DFT results

At the r2SCAN + SOC level, Au2P7 [C2/m] shows a spin-orbit-induced spin splitting in the valence band of 0.00 meV, a k-linear spin-splitting coefficient of the valence band of 0.00 eV Å, a CB spin splitting of 0.00 meV and a CB spin-splitting coefficient α of 0.00 eV Å.
According to r2SCAN + SOC, Mg2O8Se3 [P-1] has a spin-orbit-induced spin splitting in the valence band of 0.00 meV, a k-linear spin-splitting coefficient of the valence band of 0.00 eV Å, a CB spin splitting of 0.00 meV and a CB spin-splitting coefficient α of 0.00 eV Å.
At the r2SCAN + SOC level, AsGaO3 [Cm] shows a spin-orbit-induced spin splitting in the valence band of 0.00 meV and a CB spin splitting of 0.00 meV.
According to r2SCAN + SOC, C4H14N2O6P2Zn2 [P21/c] has a spin-orbit-induced spin splitting in the valence band of 0.00 meV, a k-linear spin-splitting coefficient of the valence band of 0.00 eV Å, a CB spin splitting of 0.00 meV and a CB spin-splitting coefficient α of 0.00 eV Å.
According to r2SCAN + SOC, Br8Hg3K2 [C2/m] has a spin-orbit-induced spin splitting in the valence band of 0.00 meV, a k-linear spin-splitting coefficient of the valence band of 0.00 eV Å, a CB spin splitting of 0.00 meV and a CB spin-splitting coefficient α of 0.00 eV Å.
At the r2SCAN + SOC level, C5H6N2O2S [P-1] shows a spin-orbit-induced spin splitting in the valence band of 0.00 meV, a k-linear spin-splitting coefficient of the valence band of 0.00 eV Å, a CB spin splitting of 0.00 meV and a CB spin-splitting coefficient α of 0.00 eV Å.
According to r2SCAN + SOC, O6PtY2Zn [P21/c] has a spin-orbit-induced spin splitting in the valence band of 0.00 meV, a k-linear spin-splitting coefficient of the valence band of 0.00 eV Å, a CB spin splitting of 0.00 meV and a CB spin-splitting coefficient α of 0.00 eV Å.
At the r2SCAN + SOC level, Bi4GeSe7 [P-3m1] shows a spin-orbit-induced spin splitting in the valence band of 0.00 meV, a k-linear spin-splitting coefficient of the valence band of 0.00 eV Å, a CB spin splitting of 0.00 meV and a CB spin-splitting coefficient α of 0.00 eV Å.